{"formula": "aluminum chromium sulfide (AlCrS3)", "sg": "Cmc2_1", "xc": "r2SCAN+rVV10 and PBEsol+U", "highest longitudinal piezoelectric constant e [C m⁻²]": 0.11, "absolute value of the hydrostatic piezoelectric charge coefficient [pC/N]": 0.7, "maximum piezoelectric coupling k² for the thickness mode [%]": 0.2, "max. e31,f (clamped film) [C m⁻²]": 0.23, "maximum thin-film energy harvesting figure of merit [GPa]": 0.8}
{"formula": "InGeSbO6", "sg": "P4_2nm", "xc": "DFT (r2SCAN)", "highest longitudinal piezoelectric constant e [C m⁻²]": 0.11, "maximum longitudinal piezoelectric coefficient d33* [pC/N]": 0.6, "largest shear piezoelectric modulus d [pC/N]": 1.4, "absolute value of the hydrostatic piezoelectric charge coefficient [pC/N]": 0.1, "largest longitudinal open-circuit electric field per unit uniaxial stress [mV m/N]": 5.0, "maximum piezoelectric coupling k² for the thickness mode [%]": 0.0}